DFT results

| crystal | symmetry | theory | remark | result |
|---|---|---|---|---|
| Zr₂Zn₂In | P4/mbm, tetragonal | r2SCAN meta-GGA | - | total spin moment per formula unit 0.00 μB |
| Ni₁₂Zn₃Ge | Im3̄m, cubic | DFT (PBEsol) | another spin order may be lower | net moment per formula unit 4.15 μB |
| Li6MnSb3 | I-4m2 | DFT (PBE) | - | total magnetic moment 4.02 μB per formula unit |
| SmAlO₃ perovskite | - | r2SCAN meta-GGA | 4f moments left out | total spin moment per formula unit 0.00 μB |
| Sn₃Si | I4̄2d, tetragonal | r2SCAN meta-GGA | - | total magnetic moment 0.00 μB/formula unit |
| Ca₁₁Zn₄Fe₂As₁₂ | C2/m, monoclinic | DFT (PBE) | - | net moment 0.00 μB/formula unit |
| CuAlP2S6 | R3 | r2SCAN meta-GGA | - | magnetic moment per formula unit 0.00 μB |
| AlSbFe₂O₆ | R3, rhombohedral | DFT (PBEsol) | - | magnetic moment per formula unit 0.00 μB |
| CoTi₂O₄ | Fd3̄m, cubic | PBE+U | another spin order may be lower | magnetic moment 1.32 μB per formula unit |
| KReF₆ | R3̄m, rhombohedral | r2SCAN meta-GGA | - | magnetic moment 2.0 μB per formula unit |
| Mn2CuGa | P4/mmm | DFT (PBEsol) | other calculations of this phase find no net moment | magnetic moment 5.52 μB/formula unit |
| K₂CuCl₄ | P4/mmm, tetragonal | DFT (PBEsol) | not the ground state | magnetic moment 1.00 μB/formula unit |
| Mn₂NbVO₈ | P2/m, monoclinic | r2SCAN meta-GGA | another spin order may be lower | magnetic moment per formula unit 8.00 μB |
| Ni₂CuAgN | P4/mmm, tetragonal | r2SCAN meta-GGA | - | magnetic moment per formula unit 0.2 μB |
| TaCo₅Zn₄ | P4/mmm, tetragonal | vdW-DF-cx | another spin order may be lower | net magnetic moment 2.50 μB per formula unit |
| L12 MnNi₃ | Pm3̄m, cubic | DFT (PBEsol) | - | magnetic moment 4.65 μB/formula unit |
| Pb₂SnF₆ | C2/m, monoclinic | DFT (PBE) | - | net magnetic moment 0.00 μB per formula unit |
| La2Mn2Si2C | C2/m | r2SCAN meta-GGA | - | magnetic moment per formula unit 0.00 μB |
| TiTaO3N | P212121 | r2SCAN meta-GGA | - | magnetic moment 0.00 μB/formula unit |
| PbIrF₆ | R3̄, rhombohedral | DFT (PBEsol) | another spin order may be lower | total magnetic moment per formula unit 1.00 μB |
| EuZr₃C₂N₂ | R3̄m, rhombohedral | r2SCAN meta-GGA | the magnetic order is undecided | total moment μ_tot 0.00 μB per formula unit |
| 1T-TiTe₂ | P3̄m1, trigonal | r2SCAN meta-GGA | - | magnetic moment per formula unit 0.00 μB |
| SrCoInO6 | P-31c | HSE06 hybrid DFT | another spin order may be lower | magnetic moment 4.00 μB per formula unit |
| Rb₃LuF₆ | Ia3̄, cubic | r2SCAN+rVV10 | - | magnetic moment per formula unit 0.00 μB |